Calculated properties

| compound | space group | system | theory | shift in binding energy [eV] | core-level shift in the initial-state approximation [eV] | core-level shift due to final-state effects [eV] |
|---|---|---|---|---|---|---|
| K3NpO2F5 | I4_1/a | F 1s photoelectron line, reference: LiF, in space group 225 | r²SCAN | 1.12 | 2.28 | -1.16 |